First-principles data

PBEsol gives W2Mo [I4/mmm] a volume of 15.6 Å³ per atom.

PBEsol gives Ta3VO10 [Pm] a hole mass (harmonic mean over directions) of 1.827 m_e.

PBE predicts that BO5Ti2 [No. 15] has a largest atomic moment of 0.35 μB, a magnetisation of 0.15 T, a size of the spin polarisation at Fermi level of 100 % and a lead of parallel spins over the best other order of 1 meV per magnetic atom.

r2SCAN gives LiBO2 [I-42d] a shear modulus of 121 GPa and a Young's modulus of 293 GPa.